full-Heusler Co2MnGa; r2SCAN; modulus of rigidity: 103 GPa; Young's modulus of elasticity: 261 GPa
ScMgAgGa [F-43m]; r2SCAN; modulus of rigidity: 37.4 GPa; Young's modulus of elasticity: 96.8 GPa; Poisson's ratio: 0.30; theoretical density: 5.55 g cm⁻³; modulus of hydrostatic compression: 78.8 GPa; universal anisotropy: 1.7
BiNiIn2O6 [R3, rhombohedral]; r2SCAN+U; modulus of rigidity: 59.0 GPa; Young's modulus of elasticity: 157 GPa; Poisson's ratio: 0.33; theoretical density: 7.75 g cm⁻³; modulus of hydrostatic compression: 153 GPa; universal anisotropy: 0.14
Y10Sn3Te3 [P-62m, hexagonal]; r2SCAN; modulus of rigidity: 38.8 GPa; Young's modulus of elasticity: 97.0 GPa; Poisson's ratio: 0.25; theoretical density: 6.05 g cm⁻³; modulus of hydrostatic compression: 63.9 GPa; universal anisotropy: 0.11
AmIF [P4/nmm]; r2SCAN+rVV10; modulus of rigidity: 16.1 GPa; Young's modulus of elasticity: 39.9 GPa; Poisson's ratio: 0.24; theoretical density: 8.48 g cm⁻³; modulus of hydrostatic compression: 17.9 GPa; universal anisotropy: 5.2
ZnBeS2 [Pmc21, orthorhombic]; r2SCAN; modulus of rigidity: 48.4 GPa; Young's modulus of elasticity: 122 GPa; Poisson's ratio: 0.26; theoretical density: 3.41 g cm⁻³; modulus of hydrostatic compression: 86.6 GPa; universal anisotropy: 0.18
V5Mo7 [C2/m, monoclinic]; r2SCAN; modulus of rigidity: 89.6 GPa; Young's modulus of elasticity: 239 GPa; Poisson's ratio: 0.33; theoretical density: 8.80 g cm⁻³; modulus of hydrostatic compression: 242 GPa; universal anisotropy: 0.68
Sr2Ag3Al [Cm, monoclinic]; r2SCAN; modulus of rigidity: 16.7 GPa; Young's modulus of elasticity: 44.6 GPa; Poisson's ratio: 0.33; theoretical density: 5.74 g cm⁻³; modulus of hydrostatic compression: 44.2 GPa; universal anisotropy: 0.50
Nb5Ge3 [I4/mcm, tetragonal]; r2SCAN; modulus of rigidity: 103 GPa; Young's modulus of elasticity: 261 GPa; Poisson's ratio: 0.27; theoretical density: 8.50 g cm⁻³; modulus of hydrostatic compression: 189 GPa; universal anisotropy: 0.15; vs experimental value: density 8.55 g/cm³ (W5Si3 type, X-ray density)
KCuS [Cmcm, orthorhombic]; r2SCAN+rVV10; modulus of rigidity: 11 GPa; Young's modulus of elasticity: 28 GPa
NbW2Se2S4 [R3m]; r2SCAN+rVV10; modulus of rigidity: 35.2 GPa; Young's modulus of elasticity: 87.3 GPa; Poisson's ratio: 0.24; theoretical density: 7.11 g cm⁻³; modulus of hydrostatic compression: 40.3 GPa; universal anisotropy: 5.5
Ba3In2MoO9 [P-3m1, trigonal]; r2SCAN; modulus of rigidity: 75.4 GPa; Young's modulus of elasticity: 192 GPa; Poisson's ratio: 0.27; theoretical density: 6.77 g cm⁻³; modulus of hydrostatic compression: 141 GPa; universal anisotropy: 0.00
PdAl2 [Pnma, orthorhombic]; r2SCAN; modulus of rigidity: 52.7 GPa; Young's modulus of elasticity: 139 GPa; Poisson's ratio: 0.32; theoretical density: 5.94 g cm⁻³; modulus of hydrostatic compression: 115 GPa; universal anisotropy: 1.1
TiRh2Cu [Fm-3m, cubic]; r2SCAN+rVV10; modulus of rigidity: 66 GPa; Young's modulus of elasticity: 181 GPa
TlTcH2Cl8 [C2/m]; r2SCAN+rVV10; modulus of rigidity: 8.1 GPa; Young's modulus of elasticity: 20.1 GPa; Poisson's ratio: 0.24; theoretical density: 3.48 g cm⁻³; modulus of hydrostatic compression: 11.4 GPa; universal anisotropy: 2.9
Ca3In2Sn4 [C2/m, monoclinic]; r2SCAN; modulus of rigidity: 14.9 GPa; Young's modulus of elasticity: 39.8 GPa; Poisson's ratio: 0.34; theoretical density: 5.22 g cm⁻³; modulus of hydrostatic compression: 39.4 GPa; universal anisotropy: 2.6